First-principles data

hexagonal calcium monotelluride (P63/mmc) was studied in r2SCAN+rVV10, where its energy above the convex hull equals 42 meV/atom, its cohesion energy equals 4.24 eV per atom, its crystal density equals 4.31 g/cc and its energy of formation including the spin-orbit interaction equals -1.875 eV per atom. Experiment gives CaTe (B1, Fm-3m) a density of 4.33 g/cm³. Experiment gives CaTe (Fm-3m) a cohesive energy of 662 kJ/mol (heats of formation) and a formation enthalpy of -63 kcal/mol.

Within r2SCAN, orthorhombic calcium hafnium oxide is found to have a B/G of 1.68, a longitudinal acoustic velocity of 6.61 km/s, a S-wave velocity VS of 3.81 km/s, an average sound velocity of 4.23 km/s, a Debye temperature θD of 540 K and a κph,min of 1.5 W/(m·K).

Within r2SCAN, tetragonal CoRu2Al3 (P4/mmm) is found to have a free-carrier plasma frequency of 5.24 eV, an rms Fermi velocity ⟨v_F²⟩^(1/2) of 4.54 ×10⁵ m/s, a λ × ρ0 of 9.40 ×10⁻¹⁶ Ω m², a lowest plasma frequency ωp of 4.24 eV, a highest plasma frequency ωp in any direction of 5.68 eV and a resistivity scaling figure of merit ρλ for the best axis of 8.17 ×10⁻¹⁶ Ω m².

Within PBEsol, monoclinic Hf3Ta2Co2 (C2/m) (external pressure of 4 GPa) is found to have a mean atomic volume of 16.6 Å³ per atom.